When Ca$_{4}$PtGe$_{3}$ (space group Pmm2) is calculated with r2SCAN, the shear modulus G is 29.5 GPa, the elastic modulus (E) is 74.4 GPa, the ν is 0.26, the density ρ is 4.83 g cm⁻³, the bulk modulus of elasticity is 51.8 GPa and the universal elastic anisotropy (A$_{U}$) is 0.12. When Be (space group P63/mmc) is calculated with r2SCAN, the Re(ε) at 633 nm is 4.3 and the imaginary dielectric function ε$_{2}$(633 nm) is 18. We ran r2SCAN on Pd$_{5}$InS (space group P4/mmm) and found that its ⟨V$_{Bader}$⟩(Pd) is 16.4 Å3, its ⟨V$_{Bader}$⟩(In) is 14.6 Å3 and its ⟨V$_{Bader}$⟩(S) is 14.2 Å3. When Ta$_{3}$VGe$_{2}$C$_{2}$ (space group P3m1) is calculated with r2SCAN (remark: metallic, and in good metals electrons carry most of the heat), the Pugh ratio (K/G) is 1.99, the P-wave velocity V$_{P}$ is 5.53 km s⁻¹, the shear sound velocity is 3.04 km s⁻¹, the average sound velocity is 3.38 km s⁻¹, the Debye characteristic temperature is 422 K and the κ$_{L}$,min is 1.1 W/(m K). When MgTiSiO5 (space group Cc) is calculated with r2SCAN, the rms atomic displacement of magnesium per Cartesian direction at 298 K is 0.091 Å, the rms atomic displacement of titanium per Cartesian direction at 298 K is 0.070 Å, the rms atomic displacement of silicon per Cartesian direction at 298 K is 0.062 Å and the rms atomic displacement of oxygen per Cartesian direction at 298 K is 0.084 Å. When Pb$_{2}$CdSeO$_{6}$ (space group Fm$\bar{3}$m) is calculated with r2SCAN, the formation energy from the elements is -1.0 eV/atom. We ran r2SCAN on Ag$_{3}$Sn$_{2}$Ge$_{3}$P$_{6}$ (space group I$\bar{4}$3m) and found that its shear modulus G is 36.7 GPa, its elastic modulus (E) is 93.8 GPa, its ν is 0.28, its density ρ is 5.47 g cm⁻³, its bulk modulus of elasticity is 70.1 GPa and its universal elastic anisotropy (A$_{U}$) is 0.65. When Ba$_{3}$Si$_{2}$B$_{6}$O$_{16}$ (space group P$\bar{1}$) is calculated with r2SCAN, the first moment of the normalized barium partial phonon density of states is 102 1/cm, the first moment of the normalized silicon partial phonon density of states is 602 1/cm, the first moment of the normalized boron partial phonon density of states is 856 1/cm and the first moment of the normalized oxygen partial phonon density of states is 542 1/cm.